Computed values

1. ordered Mg$_{0.5}$Hg$_{0.5}$S (space group Cm): r2SCAN volume of the unit cell 177.4 Å³, number of atoms in the cell 8
2. Cd$_{4}$GeSTe$_{4}$ (space group I4mm): SevenNet-0 (machine-learned potential) volume of the unit cell (20 atoms) 580.3 Å³
3. TiCuAu$_{3}$ intermetallic (space group Cm): r2SCAN volume of the unit cell 158.9 Å³, number of atoms in the cell 10, volume per atom 15.89 Å³
4. BiSbF$_{6}$ (space group Pm): r2SCAN volume of the unit cell (8 atoms) 123.2 Å³
5. BiAsS4 (space group I41/a): PBEsol volume of the unit cell 536.8 Å³, number of atoms in the cell 24
6. Co$_{2}$PtSi$_{6}$ (cobalt platinum silicide) (space group P$\bar{3}$m1): PBEsol volume of the unit cell (9 atoms) 122.9 Å³, volume per atom 13.65 Å³
7. BaCaTe$_{2}$ (barium calcium telluride) (space group C2/m): r²SCAN+rVV10 volume of the unit cell 599.4 Å³, number of formula units Z 4
8. CSiGe$_{2}$ (space group P$\bar{4}$m2): GFN1-xTB (tight binding) volume of the unit cell (4 atoms) 71.83 Å³
9. stibiocolumbite (SbNbO$_{4}$): r2SCAN volume of the unit cell 327.2 Å³, number of formula units Z 4
10. PbSi6 (space group Cmcm): r2SCAN volume of the unit cell (28 atoms) 547.1 Å³, volume per atom 19.54 Å³
11. Mg$_{3}$ZnSeTe$_{3}$ (space group R3m): PET-OMAD-S (machine-learned potential) volume of the unit cell (hexagonal axes) 722.3 Å³, number of formula units Z 3
12. HfZrTi2Ge2Si6 (space group C2): r2SCAN volume of the unit cell (24 atoms) 375.2 Å³, volume per atom 15.63 Å³
13. ilmenite zinc metastannate: rigid-ion Morse (force field) volume of the unit cell (hexagonal axes, 30 atoms) 336.6 Å³
14. InGaAl3As5 (space group P1, no. 1): r²SCAN+rVV10 volume of the unit cell 236.2 Å³, number of formula units Z 1, volume per atom 23.62 Å³
15. NiSi$_{3}$P$_{4}$ (space group I$\bar{4}$2m): r²SCAN+rVV10 volume of the unit cell 275.2 Å³, number of atoms in the cell 16
16. TiPdCuIn intermetallic (space group F$\bar{4}$3m): LAK volume of the unit cell (16 atoms) 265.7 Å³
17. TiNb$_{5}$Ni$_{9}$ intermetallic (space group Cm): HSE06 volume of the unit cell 396.0 Å³, number of atoms in the cell 30, volume per atom 13.20 Å³
18. Cd$_{2}$ZnTe$_{3}$ (cadmium zinc telluride) (space group Cc): r²SCAN+rVV10 volume of the unit cell (24 atoms) 774.5 Å³
19. LaCu$_{2}$GaAl intermetallic (space group P4/nmm): r2SCAN volume of the unit cell 185.8 Å³, number of atoms in the cell 10, volume per atom 18.58 Å³
20. AsCrF$_{6}$ (space group R$\bar{3}$): r2SCAN volume of the unit cell (hexagonal axes, 24 atoms) 311.7 Å³
21. Sn$_{3}$WO$_{6}$ (tin tungsten oxide) (space group C2/c): r²SCAN+U volume of the unit cell 1354 Å³, number of formula units Z 8
22. TiMn$_{4}$ZnGa$_{2}$ intermetallic (space group I4$_{1}$/amd): r2SCAN volume of the unit cell 455.7 Å³, number of atoms in the cell 32
23. ordered Zr$_{0.5}$Ti$_{2.5}$S$_{4}$ (space group Cmmm): MACE-MPA-0 (machine-learned potential) volume of the unit cell (28 atoms) 472.0 Å³
24. gold(III) phosphate (space group C2/c): WC volume of the unit cell 353.1 Å³, number of formula units Z 4